Q: What does r²SCAN give for Zr2MnGa (space group P4/mmm, #123)?
A: The width of the hyperbolic region is 0.00 eV and the average imaginary part of the interband relative permittivity (800–2500 nm) is 46.

Task: estimate the r²SCAN result for MgZrPt (space group Pnma, #62).
Answer: width of the hyperbolic region 0.00 eV and average imaginary part of the interband relative permittivity (800–2500 nm) 44

Task: estimate the r²SCAN result for Ca2Ir3PdGa4 (space group P-4m2, #115).
Answer: width of the hyperbolic region 0.00 eV and average imaginary part of the interband relative permittivity (800–2500 nm) 43

Task: estimate the r²SCAN result for TiZn13 (space group C2/m, #12).
Answer: width of the hyperbolic region 0.00 eV and average imaginary part of the interband relative permittivity (800–2500 nm) 66

Task: estimate the r²SCAN result for BaSr2Mg2Ga2 (space group R-3m, #166).
Answer: width of the hyperbolic region 0.00 eV and average imaginary part of the interband relative permittivity (800–2500 nm) 23

Task: estimate the r2SCAN+rVV10 result for Sn4AsTe3 (space group P4/mmm, #123).
Answer: width of the hyperbolic region 0.00 eV and average imaginary part of the interband relative permittivity (800–2500 nm) 30

Q: What does r2SCAN+rVV10 give for MgInBi2 (space group P4/mmm, #123)?
A: The width of the hyperbolic region is 0.00 eV and the average imaginary part of the interband relative permittivity (800–2500 nm) is 33.

Task: estimate the r²SCAN result for YSc2Pt (space group Cmcm).
Answer: width of the hyperbolic region 0.00 eV and average imaginary part of the interband relative permittivity (800–2500 nm) 29

Q: What does r²SCAN give for La6CoZn2 (space group P-62m, #189)?
A: The width of the hyperbolic region is 0.00 eV and the average imaginary part of the interband relative permittivity (800–2500 nm) is 64.

Q: What does r²SCAN give for Ag2Zn3 (space group C2/m)?
A: The width of the hyperbolic region is 0.00 eV and the average imaginary part of the interband relative permittivity (800–2500 nm) is 26.

Task: estimate the r²SCAN result for La6Zn7 (space group R-3m, #166).
Answer: width of the hyperbolic region 0.00 eV and average imaginary part of the interband relative permittivity (800–2500 nm) 61

Q: What does r²SCAN give for Sc2Sn3Bi (space group I4_1/amd, #141)?
A: The width of the hyperbolic region is 0.00 eV and the average imaginary part of the interband relative permittivity (800–2500 nm) is 46.

Task: estimate the r²SCAN result for La4Ag2ZnAl (space group R-3m, #166).
Answer: width of the hyperbolic region 0.00 eV and average imaginary part of the interband relative permittivity (800–2500 nm) 34

Q: What does r²SCAN give for SrCa2Ga3 (space group Cmmm, #65)?
A: The width of the hyperbolic region is 0.00 eV and the average imaginary part of the interband relative permittivity (800–2500 nm) is 17.

Q: What does r²SCAN give for Ba3Pd2Ga3 (space group Cmcm, #63)?
A: The width of the hyperbolic region is 0.00 eV and the average imaginary part of the interband relative permittivity (800–2500 nm) is 34.

Task: estimate the r²SCAN result for TiNbMo (space group Fmm2).
Answer: width of the hyperbolic region 0.00 eV and average imaginary part of the interband relative permittivity (800–2500 nm) 57